Q: What does r2SCAN give for In₂AlN₃ in Cmc2₁?
A: The conventional cell volume (Z = 4) is 326.2 Å³.

Q: What does r2SCAN+D3(BJ) give for oxygen (O) in Cmme (remark: doubtful)?
A: The conventional cell volume (8 atoms) is 94.27 Å³ and the volume per atom is 11.78 Å³.

Q: What does optB88-vdW give for chalcopyrite AgFeSe₂ in I4̄2d?
A: The conventional cell volume (16 atoms) is 383.0 Å³ and the volume per atom is 23.94 Å³.

Q: What does SOGGA11 give for SrAu₂Cd in R3̄m?
A: The conventional cell volume (hexagonal axes) is 328.1 Å³ and the number of formula units Z is 3.

Q: What does r2SCAN give for Ca₁₁Si₄O₁₈S in I4/mmm?
A: The conventional cell volume (Z = 2) is 959.5 Å³.

Q: What does PBE+D3(BJ) give for gadolinium oxybromide (GdOBr) in P4/nmm?
A: The conventional cell volume (6 atoms) is 120.2 Å³.

Q: What does LDA give for Mo₂Cr₃Fe in R3̄m?
A: The conventional cell volume (hexagonal axes, Z = 3) is 218.5 Å³.

Q: What does r2SCAN give for BaSrMgAg in Amm2?
A: The conventional cell volume is 307.4 Å³ and the number of atoms in the cell is 8.